- Sc3Pd2Si3 in Cmcm, no. 63: r2SCAN conventional cell volume (Z = 4) 545.0 Å³, volume per atom 17.03 Å³
- AgPd2Au in Cmmm: LDA cell volume 122.8 Å³, number of formula units Z 2
- In5N2Sb3 in Immm, no. 71: r2SCAN (remark: doubtful: the cells may differ in a second way, such as a distortion that only some of them made, so their differences needn't come from the stated change) unit cell volume 462.6 Å³, number of formula units Z 2
- HfSi in Cmmm, no. 65: PBEsol cell volume V 67.77 Å³, number of formula units Z 2, volume per atom 16.94 Å³
- MgZnSSe in R3m: r2SCAN cell volume V (hexagonal axes) 272.1 Å³, number of atoms in the cell 12, volume per atom 22.67 Å³
- NaLaYb2O4 in I4/mmm: r2SCAN+rVV10 unit-cell volume (16 atoms) 228.6 Å³
- ordered RbNa0.5Li0.5Te in P-4m2, no. 115: r2SCAN-L unit cell volume (6 atoms) 206.3 Å³
- Sr8Rh2Pd in P-1, no. 2: r2SCAN volume of the unit cell (11 atoms) 443.0 Å³